compound & symmetry & system & theory & remark & result \\
\hline
Ca$_{5}$VO$_{6}$ & C2/m & - & GW (G0W0@r²SCAN) & - & calculated band gap 3.27 eV \\
PtAu$_{2}$F$_{6}$ & P2$_{1}$/c & - & r²SCAN+rVV10 & - & nearest neighbours (Pt–F) 1.93 Å; nearest neighbours (Au–F) 2.12 Å \\
MgScInGa & Pmmm & - & HSE12s & - & density of states within about 0.2 eV of the Fermi level 0.256 states/eV per atom; mean Fermi velocity 8.980 10⁵ m/s; shear modulus (Hill average) 50.48 GPa; Young's modulus (Hill average) 121.0 GPa; Poisson's ratio (Hill average) 0.198; longitudinal speed of sound in a polycrystal 5.060 km/s \\
PbH3BrClF & Pnma & at 4 GPa & HSE06+D3(BJ) & - & mean electron effective mass 0.80 m_e \\
Mg$_{3}$Pt$_{4}$Al & P4/mmm & - & r2SCAN meta-GGA & - & reflectance (450 nm) 55 %; reflectance (550 nm) 56 %; reflectance (633 nm) 62 %; reflectance (650 nm) 63 % \\
CoCrTe$_{4}$ & P2/m & - & r²SCAN+rVV10 & - & shear modulus 17.5 GPa; Young's modulus 46.6 GPa; Poisson ratio 0.33; density 7.09 g/cm³; hydrostatic bulk modulus 42.1 GPa; universal anisotropy index 1.9 \\
InGa7N8 & Cm & at 300 K & r2SCAN meta-GGA & - & cubic forces at classical thermal displacements percent of harmonic 14; four phonon percent of heat carrying phonons scattering 4 \\
PdAgO$_{2}$ & Pmmm & +2% biaxial strain in the (001) plane & LAK & - & volume 14.7 Å³/atom \\
hexagonal magnesium boron nitride & - & selenium-on-boron substitution, 25% Se & HSE06 hybrid DFT & - & calculated gap between filled and empty levels 0.000 eV \\
YCuOS & Pmmn & - & r2SCAN meta-GGA & - & electron density of states mass 0.32 m_e; effective density of conduction states at 300 K 4.6e+18 per cm³; distance to the next conduction band 0.35 eV; hole mass 1.3 m_e; hole density of states mass 3.5 m_e; effective density of valence states at 300 K 1.7e+20 per cm³ \\
La2(SeO3)3 & Pnma & F on O's site, site 4c at 0.16 0.25 0.07 & DD-RSH-CAM & - & transition level above valence band (+1/0) 3.11 eV; transition level below conduction band (+1/0) 3.46 eV; transition level above valence band (0/-1) 3.58 eV; transition level below conduction band (0/-1) 2.99 eV \\
W$_{3}$Fe & Cmmm & - & r²SCAN with spin–orbit coupling & - & orbital moments (spins along a, Fe) 0.126 μB; orbital moments (spins along c, Fe) 0.084 μB \\
NbCrSi$_{4}$ & C2/m & - & r2SCAN meta-GGA & - & states at the Fermi level 0.33 per eV per atom \\
Zr$_{5}$CuIn$_{3}$ & P$\bar{6}$2m & - & r2SCAN meta-GGA & - & elastic constant (C11) 194 GPa; elastic constant (C12) 83.3 GPa; elastic constant (C13) 56.5 GPa; elastic constant (C33) 173 GPa; elastic constant (C44) 40.2 GPa \\
Ba$_{2}$Ir$_{5}$B$_{4}$ & Fmmm & - & r2SCAN meta-GGA & - & mean Bader charge (Ba) 1.27 e; mean Bader charge (Ir) -0.52 e; mean Bader charge (B) 0.01 e \\
NbMoS$_{4}$ & R3m & +1.5% shear strain between [11-20] and [1-100] & HSE06+D3(BJ) & - & density of states within about 0.2 eV of the Fermi level 0.328 states/eV per atom; energy relative to the unstrained cell 0.895 meV/atom; shear stress 1.203 GPa \\
YCrO4 & I41/a & - & r²SCAN+U & the magnetic order is undecided & largest atomic moment 0.80 μB; magnetisation 0.00 T; lead of parallel spins over the best other order 0.0 meV per magnetic atom \\
HfZr$_{4}$C$_{5}$ & I4/mmm & - & r2SCAN meta-GGA & - & superconducting temperature at other mu star (0.10) 0.00 K; superconducting temperature at other mu star (0.16) 0.00 K \\
Sr$_{2}$GeSe$_{4}$ & P2$_{1}$ & - & r²SCAN+rVV10 & - & electron density of states mass 1.6 m_e; effective density of conduction states at 300 K 5e+19 per cm³; distance to the next conduction band 0.02 eV; hole mass 0.86 m_e; hole density of states mass 1.5 m_e; effective density of valence states at 300 K 4.7e+19 per cm³ \\
Pu(HF$_{2}$)F$_{3}$ & C2/c & - & r²SCAN+rVV10 & - & energy above hull 145 meV/atom; cohesive energy 4.62 eV/atom; density 5.83 g/cm³; formation energy with spin-orbit coupling -3.147 eV/atom \\
LiCa$_{2}$SbO & P4/mmm & - & DFT (PBEsol) & without LO-TO splitting & highest zone-center phonon frequency 321 cm-1 \\
Ca$_{2}$PdPtAu$_{2}$Al$_{4}$ & Amm2 & - & HSE06 hybrid DFT & - & density of states within about 0.2 eV of the Fermi level 0.423 states/eV per atom \\
HfZrO$_{4}$ (HZO) & Pc & vacancy-vacancy pair (V$_{O}$–V$_{Hf}$), an ordered alloy & HSE06 hybrid DFT & v_Hf–v_O(-4) may not be converged & net spin moment (charge -4) 0 μB \\
NbMoB$_{4}$ & P6/mmm & 1 + 1 superlattice & DFT (PBEsol) & - & volume 8.8 Å³/atom \\